[DFT (r2SCAN)] CuBaSi (P63/mmc): cell volume = 150.8 Å³, number of formula units Z = 2
[PET-OMAD-S (machine-learned potential)] InGaTe3 (P63/mmc): cell volume = 312.9 Å³, number of formula units Z = 2